tetragonal Ga$_4$Au$_3$Sr$_2$Si (space group P-4m2), (1 1 2) surface, terminated by AuGa over Sr$_2$AuGa$_2$Si / r2SCAN meta-GGA / directionally averaged tensile surface stress: 1.2 N/m
trigonal Pb$_5$SnSe$_5$Te (space group P3m1) / r2SCAN meta-GGA / density: 7.746 g/cm3 / average nearest-neighbor distance: 3.076 Å / cell length a: 4.391 Å / mean bond length between the Pb site and its 6 nearest neighbours: 3.121 Å
monoclinic GaFe$_3$Mn (space group P2$_1$/m) / r2SCAN meta-GGA / average volume of manganese atoms by Bader partitioning: 11.9 Å^3 / average volume of iron atoms by Bader partitioning: 12.4 Å^3 / average volume of gallium atoms by Bader partitioning: 13.9 Å^3
cubic Y2O3 (space group Ia-3), F on O's site next to a vacancy of Y / r2SCAN meta-GGA (remark: at or just beyond a band edge in HSE06) / (-2/-4) level relative to the valence band maximum: 5.19 eV
BaMgRhGa2 (space group P4/mmm) / r2SCAN meta-GGA / Im ε$_{inter}$ at ħω = 3 eV: 18 / Im ε$_{inter}$ at ħω = 5 eV: 5.4
orthorhombic BiGa$_5$ (space group Cmmm) / r2SCAN meta-GGA / formation energy: 0.2 eV/atom
GaF$_3$(11-20) (R-3c)/TeO$_3$(11-20) (R-3c) heterostructure / r2SCAN+rVV10 with HSE06 band edges / ΔE$_v$ (GaF$_3$ relative to TeO$_3$): -1.84 eV / ΔE$_c$ (GaF$_3$ relative to TeO$_3$): 2.78 eV
rhombohedral Cr$_3$Ta$_2$Si (space group R-3m) / r2SCAN meta-GGA / tantalum electric field gradient (V$_{zz}$): -8.54 ×10²¹ V/m² / EFG asymmetry (Ta): 0.00 / magnitude of the Ta quadrupole coupling constant: 654 MHz / Ta NQR frequency ν$_{NQR}$ (highest line): 140 MHz / chromium electric field gradient (V$_{zz}$): 5.31 ×10²¹ V/m² / EFG asymmetry (Cr): 0.86
hexagonal InPdHo (space group P-62m) / r2SCAN meta-GGA / reflectivity at 450 nm: 50 % / reflectivity at 550 nm: 47 % / reflectivity at 633 nm: 49 % / reflectivity at 650 nm: 51 %
monoclinic MgCu$_2$SiSeS$_3$ (space group Cm) / r2SCAN meta-GGA / magnetization M: 0.0 μ_B/atom
Mo3P2 (space group Pnma) / r2SCAN meta-GGA / average volume of molybdenum atoms by Bader partitioning: 13.8 Å^3 / average volume of phosphorus atoms by Bader partitioning: 15.1 Å^3
triclinic La$_2$Si$_2$O$_7$ (space group P1), 300 K / r2SCAN meta-GGA / upper cut-off frequency enclosing 50% of the integrated spectral thermal conductivity κ(ω) for 100 nm grains: 65 cm^-1 / upper cut-off frequency enclosing 90% of the integrated spectral thermal conductivity κ(ω) for 100 nm grains: 249 cm^-1